First-principles data

Bi2GeN in No. 194 by OFR2 → volume of the conventional unit cell 167.3 Å³, number of formula units Z 2
Co5Ir in No. 123 by r2SCAN → volume of the conventional unit cell (Z = 1) 69.59 Å³
RbMo2SbO8 in P2/c by r²SCAN+rVV10 → volume of the conventional unit cell 380.2 Å³, number of formula units Z 2, volume per atom 15.84 Å³
SrAs2O6 in No. 193 by r²SCAN+rVV10 → volume of the conventional unit cell 221.9 Å³, number of formula units Z 2
TiNb2N3 in No. 164 by PW91 → volume of the conventional unit cell (Z = 1) 62.40 Å³
Ta2NbWRu2 in Cmmm by PBEsol → volume of the conventional unit cell 189.6 Å³, number of formula units Z 2
BaLa2Nb2O9 in No. 139 by PBEsol → volume of the conventional unit cell 390.1 Å³, number of atoms in the cell 28
HgZnSTe in No. 156 by PBEsol → volume of the conventional unit cell (4 atoms) 105.9 Å³, volume per atom 26.49 Å³
TiSi2O6 in No. 15 by r2SCAN → volume of the conventional unit cell 419.4 Å³, number of formula units Z 4, volume per atom 11.65 Å³
YPt3P in No. 107 by rev-vdW-DF2 → volume of the conventional unit cell 173.8 Å³, number of atoms in the cell 10
Cd2Hg4S3Se3 in No. 8 by LDA → volume of the conventional unit cell 621.9 Å³, number of formula units Z 2
TiW3 in No. 166 by PET-MAD-S 1.6 (machine-learned potential) → volume of the conventional unit cell (hexagonal axes, Z = 3) 191.5 Å³, volume per atom 15.96 Å³